Calculated properties

We ran r2SCAN meta-GGA on PdAg₂F₈ in P2₁/c and found that its depth of the opposite-spin VBM below the overall VBM is 0.09 eV and its fully spin-polarised energy range at the bottom of the conduction band is 1.09 eV.

When C₁₂H₁₂CuN₄O₄ in C2/c is calculated with r2SCAN+rVV10, the depth of the opposite-spin VBM below the overall VBM is 0.12 eV and the fully spin-polarised energy range at the bottom of the conduction band is 1.32 eV.

We ran r2SCAN+rVV10 on KAc2US6 in R3 and found that its depth of the opposite-spin VBM below the overall VBM is 0.59 eV and its fully spin-polarised energy range at the bottom of the conduction band is 0.46 eV.

We ran r2SCAN+rVV10 on C₆H₂₀CuN₁₀ in P1̄ and found that its depth of the opposite-spin VBM below the overall VBM is 0.35 eV and its fully spin-polarised energy range at the bottom of the conduction band is 2.50 eV.

We ran r2SCAN+rVV10 on ReH₆Cl₁₂ in P1̄ and found that its depth of the opposite-spin VBM below the overall VBM is 1.07 eV and its fully spin-polarised energy range at the bottom of the conduction band is 0.36 eV.

We ran r2SCAN+rVV10 on C₂₄H₁₆CuF₆O₄ in P1̄ and found that its depth of the opposite-spin VBM below the overall VBM is 0.11 eV and its fully spin-polarised energy range at the bottom of the conduction band is 0.34 eV.

We ran r2SCAN+U on MoUO₄ in Cmmm and found that its depth of the opposite-spin VBM below the overall VBM is 1.72 eV and its fully spin-polarised energy range at the bottom of the conduction band is 0.69 eV.

When USrTlCl₆ in P3̄1c is calculated with r2SCAN+U, the depth of the opposite-spin VBM below the overall VBM is 2.49 eV and the fully spin-polarised energy range at the bottom of the conduction band is 0.19 eV.

We ran r2SCAN meta-GGA on V₂ZnS₄ in Ima2 and found that its depth of the opposite-spin VBM below the overall VBM is 0.58 eV and its fully spin-polarised energy range at the bottom of the conduction band is 0.01 eV.

We ran r2SCAN+rVV10 on SrEuI4 in P2/m and found that its depth of the opposite-spin VBM below the overall VBM is 2.54 eV and its fully spin-polarised energy range at the bottom of the conduction band is 0.32 eV.

When NpBaRb₂S₄ in P2/m is calculated with r2SCAN+rVV10, the depth of the opposite-spin VBM below the overall VBM is 0.61 eV and the fully spin-polarised energy range at the bottom of the conduction band is 0.92 eV.

We ran r2SCAN+U on GaMoF6 in R-3 and found that its depth of the opposite-spin VBM below the overall VBM is 2.98 eV and its fully spin-polarised energy range at the bottom of the conduction band is 0.30 eV.